tetragonal LiNaS (P4/nmm, no. 129)
functional: DFT (r2SCAN)
hole effective mass mh* in the (001) plane: 0.86 m0
hole effective mass along c: 4.0 m0

orthorhombic Sn₃Pd (Cmce, no. 64), (110) surface plane, top layer a half-occupied layer of Sn, then Pd
functional: DFT (r2SCAN)
average surface stress (fxx + fyy)/2 (positive in tension): 0.2 N/m

trigonal MoCl₄ (P-31m, no. 162)
functional: r²SCAN+U+rVV10
shortest Mo–Cl bond length: 2.26 angstrom

double perovskite ScCa₂SbO₆, (010) surface plane, top layer 2 O, then Ca
functional: DFT (r2SCAN)
filled surface-state level above Ev: 0.70 eV
depth of empty surface states below the conduction band minimum: 0.98 eV
average surface stress (fxx + fyy)/2 (positive in tension): 0.5 N/m

monoclinic GaCa₂N (P2₁/m, no. 11)
functional: DFT (r2SCAN)
E_form: -0.72 eV atom⁻¹

monoclinic ZrHfSc₄ (C2/c, no. 15)
functional: DFT (r2SCAN)
E_form: 0.02 eV atom⁻¹

orthorhombic In₃SbP₂As₂ (Amm2, no. 38), at the lattice parameters of In₃GaP₂As₂
functional: DFT (PBEsol)
DOS within ~0.2 eV of EF: 0.267 states/eV per atom

monoclinic H₂V₂O₅ (C2/m, no. 12)
functional: DFT-LDA
remark: doubtful: it includes the strain energy of another functional's geometry
E_form: -2.21 eV atom⁻¹

Fm-3m TbTe(100) on P-4m2 AlGaAs2(100) [zincblende (110)]
functional: r²SCAN+rVV10
shortest distance across the interface: 2.70 angstrom
interface dipole potential step ΔV: -1.45 eV

hexagonal LuRbTe₂ (P6₃/mmc, no. 194)
functional: DFT (PBEsol)
hole effective mass (harmonic mean over directions): 0.343 m0
isotropic shear modulus μ (Hill approximation): 18.56 GPa
E_Hill: 46.37 GPa
stiffness matrix element C11: 54.26 GPa
stiffness matrix element C12: 19.43 GPa

monoclinic SbBO₃ (Cc, no. 9)
functional: r²SCAN+rVV10
elastic stiffness C11: 93.0 GPa
elastic stiffness C12: 26.9 GPa
elastic stiffness C13: 17.9 GPa
elastic stiffness C22: 126 GPa
elastic stiffness C23: 26.4 GPa
elastic stiffness C33: 27.1 GPa

TlBO2 (R-3)
functional: hybrid DFT (HSE06)
calculated smallest direct gap: 4.37 eV

cubic RaK₆Br₈ (Fm-3m, no. 225)
functional: r²SCAN + spin-orbit coupling
r2SCAN+SOC band gap: 4.94 eV

rhombohedral PtFeBa₂O₆ (R-3m, no. 166)
functional: r²SCAN+U
bulk elastic modulus: 128 GPa

tetragonal BaNa₂SiS₄ (I-42m, no. 121)
functional: DFT (PBEsol)
conduction-band effective mass: 0.48 m0

monoclinic SnAgCaKO₄ (P2₁/c, no. 14)
functional: r²SCAN+rVV10
bulk elastic modulus: 101 GPa

tetragonal In₄Rh₂Ru (I4/mmm, no. 139)
functional: DFT (r2SCAN)
remark: metallic, and in good metals electrons carry most of the heat
B/G: 2.24
longitudinal sound velocity: 4.84 km s⁻¹
shear-wave speed cs: 2.56 km s⁻¹
average sound velocity: 2.86 km s⁻¹
T_Debye: 323 K
minimum lattice contribution to the thermal conductivity: 0.80 W/(m·K)

stannite CdAg₂GeSe₄ (I-42m, no. 121), Co on the Ge site, in the growth limit that most favours this defect
functional: r²SCAN+rVV10 with HSE06 band edges
defect formation energy ΔHD,q (q = +2, EF = EV): 1.66 eV
defect formation energy ΔHD,q (q = +1, EF = EV): 1.18 eV
defect formation energy ΔHD,q (q = 0, EF = EV): 1.33 eV
defect formation energy ΔHD,q (q = -1, EF = EV): 1.83 eV
defect formation energy ΔHD,q (q = -2, EF = EV): 2.91 eV

Ba2Cu (C2/m)
functional: DFT (r2SCAN)
plasma frequency: 2.26 eV
RMS Fermi velocity: 3.05 ×10⁵ m/s
ρ·λ: 31.2 ×10⁻¹⁶ Ω m²
smallest intraband plasma frequency: 2.07 eV
largest principal plasma frequency: 2.51 eV
product of bulk resistivity and mean free path (ρ0λ) along the optimal axis: 25.8 ×10⁻¹⁶ Ω m²

orthorhombic TaCaO₂N (Pmc2₁, no. 26), (100) surface plane, top layer CaO, then N, from the bulk band edges
functional: hybrid DFT (HSE06)
surface ionisation energy: 3.49 eV

triclinic B₉C₂N₉ (P1, no. 1)
functional: r²SCAN+rVV10
crystal density: 2.33 g/cc
decomposition energy (negative if stable): 35 meV/atom
cohesive energy per atom: 7.00 eV atom⁻¹

orthorhombic CrTi₃B₄ (Pmmm, no. 47)
functional: DFT (r2SCAN)
shear modulus: 203 GPa
E: 464 GPa
Poisson's ratio: 0.14
crystal density: 4.94 g/cc
bulk modulus: 215 GPa
Ranganathan–Ostoja-Starzewski anisotropy index: 0.10

tetragonal AlAuTa (P4/nmm, no. 129)
functional: DFT (r2SCAN)
avg. Im ε_inter for λ from 800 to 2500 nm: 26

trigonal Zn₂Hg₄S₃Te₃ (P3m1, no. 156), under 3 GPa
functional: B3LYP
calculated band gap: 0.61 eV

trigonal Cd₇MgO₈ (P3m1, no. 156), Li on the Mg site
functional: DD-RSH-CAM
(+/0) thermodynamic transition level above the valence band edge: 0.91 eV
(+/0) thermodynamic transition level below the conduction band edge: 1.30 eV
(0/−) thermodynamic transition level above the valence band edge: 1.18 eV
(0/−) thermodynamic transition level below the conduction band edge: 1.03 eV

tetragonal RbCsH₂Cl₄ (I422, no. 97), under 0.5 GPa
functional: DD-PBE0
calculated min. direct gap: 8.603 eV

orthorhombic RuMn₂Hf₃ (Cmmm, no. 65)
functional: DFT (r2SCAN)
per-atom electron population of the occupied Hf(5d) states: 3.1
DOS-weighted average of E − EF over occupied Hf 5d states: -2.34 eV
per-atom electron population of the occupied Mn(3d) states: 5.9
DOS-weighted average of E − EF over occupied Mn 3d states: -1.79 eV
per-atom electron population of the occupied Ru(4d) states: 7.4
DOS-weighted average of E − EF over occupied Ru 4d states: -2.69 eV

Rb2LiCdBr5 (Cmc21)
functional: r²SCAN+rVV10 shifted to the HSE06 gap
threshold energy for direct absorption of 1 per micrometer: 4.36 eV
calculated energy difference ΔE (absorption onset minus band gap): 0.22 eV
threshold energy for direct absorption of 10 per micrometer: 5.09 eV
α_dir(589 nm): 0.00 per μm
photovoltaic efficiency limit of a 0.5 μm film from direct optical transitions: 0.0 %

tetragonal InZn₂AgS₄ (I-42m, no. 121), Tm on the Ag site, in the growth limit that most favours this defect
functional: r²SCAN with HSE06 band edges
remark: further charges may be stable
defect formation energy ΔHD,q (q = +2, EF = EV): -0.39 eV
defect formation energy ΔHD,q (q = 0, EF = EV): 3.50 eV

EuZnSi (P63/mmc)
functional: DFT (r2SCAN)
avg. Im ε_inter for λ from 800 to 2500 nm: 14

monoclinic OsTl₂Na₂O₆ (C2/m, no. 12)
functional: DFT (r2SCAN)
calculated band gap: 0.17 eV

tetragonal Sr₄As₂O (I4/mmm, no. 139)
functional: GW (G₀W₀@r²SCAN)
calculated band gap: 2.40 eV